DFT results

Compound  Symmetry  Theory  Result
monoclinic MoW3Se4Te4  No. 8  rev-vdW-DF2  unit-cell volume 558.7 Å³; number of formula units Z 2; volume per atom 23.28 Å³
Cu2HgI4  I-4  r2SCAN  unit cell volume (14 atoms) 470.8 Å³